First-principles data

At the r²SCAN level, tetragonal Ba8Sb4H2O in I4/mmm, #139 shows a unit cell volume of 1033 Å³ and a number of atoms in the cell of 30.
At the r²SCAN level, cubic LaMgZnAl in F-43m, #216 shows a unit cell volume of 362.7 Å³ and a number of atoms in the cell of 16.
According to r2SCAN+D3(BJ), triclinic MgBiSbF12 in P1, #1 has a unit cell volume (15 atoms) of 198.7 Å³.
According to r2SCAN+rVV10, cubic V6AuSi in Pm-3, #200 has a unit cell volume (8 atoms) of 107.5 Å³.
At the CHGNet 0.3.0 (machine-learned potential) level, chalcopyrite CGSe shows a unit cell volume (16 atoms) of 361.1 Å³.
According to r2SCAN+rVV10, 1T-hafnium(IV) sulfide in P-3m1, #164 (remark: doubtful: two programs disagree under rev-vdW-DF2) has a unit cell volume of 66.74 Å³ and a number of atoms in the cell of 3.
At the r²SCAN level, rhombohedral CaZrSe2 in R-3m, #166 shows a unit cell volume (hexagonal axes, Z = 3) of 271.0 Å³.
At the GGA-PBE level, Hf2IrNi in P4/mmm shows a unit cell volume of 67.33 Å³ and a number of formula units Z of 1.
According to r2SCAN+D3(BJ), rhombohedral ReSTe in R3m, #160 has a unit cell volume (hexagonal axes) of 185.4 Å³ and a number of formula units Z of 3.
According to GGA-PBEsol, A15 V3Sb in Pm-3n, #223 has a unit cell volume (Z = 2) of 116.1 Å³.
At the r²SCAN level, orthorhombic CaRhCu in Imma, #74 shows a unit cell volume of 203.4 Å³ and a number of formula units Z of 4.
According to PET-OMat-S (machine-learned potential), monoclinic Al8C3Sn3 in C2/m, #12 has a unit cell volume of 503.4 Å³ and a number of formula units Z of 2.
According to r2SCAN+D4, rhombohedral AlTeBr3Cl4 in R3m, #160 has a unit cell volume (hexagonal axes, 27 atoms) of 944.7 Å³ and a volume per atom of 34.99 Å³.
At the r2SCAN+rVV10 level, cubic Y4CuTe3 in Pm-3m, #221 shows a unit cell volume of 222.8 Å³, a number of formula units Z of 1 and a volume per atom of 27.85 Å³.
At the PET-OMat-S (machine-learned potential) level, cubic CsW2O6 in Fd-3m, #227 shows a unit cell volume of 1163 Å³ and a number of formula units Z of 8.
At the r2SCAN+U level, cubic Li6CoBr8 in Fm-3m, #225 shows a unit cell volume (Z = 4) of 1307 Å³ and a volume per atom of 21.78 Å³.
At the r2SCAN+rVV10 level, monoclinic GdCd7Zn8AsTe7Se8 in Cm, #8 shows a unit cell volume (64 atoms) of 1801 Å³.
According to HSE, Ca5MgS6 in C2/m has a unit cell volume (Z = 2) of 532.9 Å³.
At the GGA-PBE level, tetragonal SrFe2SnO6 in P4/mmm, #123 shows a unit cell volume of 113.8 Å³ and a number of atoms in the cell of 10.
According to r2SCAN+SOC, tetragonal Zr4AgZn in P4/mmm, #123 has a unit cell volume of 124.9 Å³ and a number of atoms in the cell of 6.
According to r2SCAN+rVV10, rhombohedral Na2LaAcS4 in R-3m, #166 has a unit cell volume (hexagonal axes, 24 atoms) of 624.2 Å³.
According to GGA-PBEsol, tetragonal Sr2CaAg in P4mm, #99 has a unit cell volume of 147.5 Å³, a number of atoms in the cell of 4 and a volume per atom of 36.87 Å³.
At the rSCAN level, cubic MnCo2Pb in Fm-3m, #225 shows a unit cell volume (Z = 4) of 222.2 Å³.
At the SG4 level, orthorhombic CaScPO in Pmma, #51 shows a unit cell volume of 154.1 Å³, a number of atoms in the cell of 8 and a volume per atom of 19.26 Å³.
At the r²SCAN level, BaZnO2 in Cmcm shows a unit cell volume (Z = 4) of 248.4 Å³.
According to HSE, tetragonal Al7AsSb6 in I-4m2, #119 has a unit cell volume (Z = 2) of 794.6 Å³.
At the rev-vdW-DF2 level, cubic Sc5AgSe8 in F-43m, #216 shows a unit cell volume (Z = 4) of 1423 Å³.
At the HSE level, SrCa4MgO6 in C2/m shows a unit cell volume of 328.7 Å³, a number of atoms in the cell of 24 and a volume per atom of 13.70 Å³.
At the HSE level, cubic In3TaS4 in I-43m, #217 shows a unit cell volume of 453.6 Å³ and a number of atoms in the cell of 16.
At the r²SCAN level, GeC in P42/mnm shows a unit cell volume of 100.0 Å³, a number of formula units Z of 4 and a volume per atom of 12.50 Å³.
At the r²SCAN level, tetragonal BaSr2Cd in I4/mmm, #139 shows a unit cell volume (16 atoms) of 750.2 Å³.
At the r²SCAN level, Fe4Ir2GaGe in P-4m2 shows a unit cell volume (Z = 1) of 103.4 Å³.